DFT results

| Compound | Space group | Method | Result |
|---|---|---|---|
| FeCo₃Au₃ | R3m, no. 160 | MACE-MPA-0 (machine-learned potential) | unit cell volume (hexagonal axes, Z = 3) 307.1 Å³ |
| Cu₂ZnHfSe₄ | I4̄, no. 82 | DFT-LDA | cell volume V 348.1 Å³; number of atoms in the cell 16 |
| moncheite (platinum ditelluride) | - | r2SCAN+D4 | unit cell volume (Z = 1) 75.45 Å³; volume per atom 25.15 Å³ |
| Sc4Zr2Ti3Al19 | Pmmm | r²SCAN | unit cell volume (Z = 1) 479.4 Å³ |
| BeCd₄S₂Te₃ | R3m, no. 160 | PET-MAD-S 1.6 (machine-learned potential) | unit cell volume (hexagonal axes, Z = 3) 854.9 Å³ |
| La₃Ti₂TaO₁₁ | Pmc2₁, no. 26 | r²SCAN | volume of the unit cell 443.7 Å³; number of formula units Z 2; volume per atom 13.05 Å³ |
| MgMn₄O₈ | R3̄m, no. 166 | SevenNet-l3i5 (machine-learned potential) | cell volume V (hexagonal axes) 461.8 Å³; number of atoms in the cell 39 |
| Zr3CuAl3Sn2 | P-62m | r²SCAN | unit cell volume 171.1 Å³; number of atoms in the cell 9 |
| Au₂ZnSnSe₄ | I4̄2m, no. 121 | r²SCAN | cell volume (Z = 2) 416.4 Å³; volume per atom 26.03 Å³ |
| Rb3AlF6 | Fm-3m | r²SCAN | volume of the conventional unit cell (40 atoms) 696.8 Å³ |
| BeCd₄Se₅ | I4̄, no. 82 | GGA-PBEsol | volume of the conventional unit cell (Z = 2) 506.7 Å³; volume per atom 25.33 Å³ |
| Co2Ni3PtSi6 | Pm | GGA-PBEsol | unit-cell volume (Z = 1) 140.5 Å³ |
| bismuthyl fluoride (BiOF) | R3̄m, no. 166 | SevenNet-0 (machine-learned potential) | cell volume V (hexagonal axes) 285.0 Å³; number of atoms in the cell 18 |
| AuFeF₆ | P1̄, no. 2 | r2SCAN+rVV10 | unit cell volume (8 atoms) 103.7 Å³ |
| Y₅CuW₈O₃₂ | C2, no. 5 | r²SCAN | unit cell volume 1145 Å³; number of formula units Z 2 |
| Ta₂Co₃Ru₃ | Pmmm, no. 47 | r²SCAN | unit-cell volume (Z = 1) 107.8 Å³; volume per atom 13.47 Å³ |
| Bi₂Sb₄S₃Te₆ | Cm, no. 8 | HSE06+D3 | cell volume 916.6 Å³; number of formula units Z 2 |
| C8H14N2O7S2 | P2/c | r2SCAN+rVV10 | cell volume 658.0 Å³; number of formula units Z 2 |
| NaZnHI₂ | Pmmm, no. 47 | SevenNet-0 (machine-learned potential) | unit cell volume 123.7 Å³; number of formula units Z 1 |
| ordered Co₂HfSi₁.₅Ge₀.₅ | Amm2, no. 38 | PET-OMat-S (machine-learned potential) | volume of the unit cell 272.9 Å³; number of atoms in the cell 20 |
| Na₂ZnBe₂O₄ | Cm, no. 8 | r²SCAN | conventional cell volume 224.5 Å³; number of formula units Z 2 |
| MgZrN₂ | R3̄m, no. 166 | PET-OMat-S (machine-learned potential) | volume of the conventional unit cell (hexagonal axes) 139.4 Å³; number of atoms in the cell 12 |
| HfCo₂ | Fd3̄m, no. 227 | GGA-PBEsol | unit cell volume (24 atoms) 312.8 Å³ |
| MgAg2Zn | Fm-3m | r²SCAN | volume of the unit cell (16 atoms) 264.5 Å³ |